First-principles data

We ran HSE06, as a correction to r2SCAN+rVV10 on the (110) surface of chalcopyrite CuGaSe2 (I-42d) and found that its surface IP_HSE06 is 5.62 eV and its EA (HSE06, most stable surface) is 4.22 eV. As measured, CuGaSe2 (I-42d) has a surface electron affinity of 4 eV.

We ran HSE06, as a correction to r2SCAN+rVV10 on the LiAgF$_{4}$(100) surface (I4/mcm, No. 140) (remark: the crystal distorts in a learned potential) and found that its surface IP_HSE06 is 10.49 eV and its EA (HSE06, most stable surface) is 7.41 eV.

When the (010) surface of W5Re2O22 (Cmc21) is calculated with HSE06, as a correction to r2SCAN+U+rVV10 (remark: the crystal distorts in a learned potential), the surface IP_HSE06 is 9.02 eV and the EA (HSE06, most stable surface) is 6.68 eV.

We ran HSE06, as a correction to r2SCAN on the Hf$_{2}$ZrO$_{6}$(010) surface (Pbcn, No. 60) (against: GaN) (remark: about 0.9 eV less on a face of like energy) and found that its surface IP_HSE06 is 8.33 eV and its surface HSE06 electron affinity is 2.11 eV.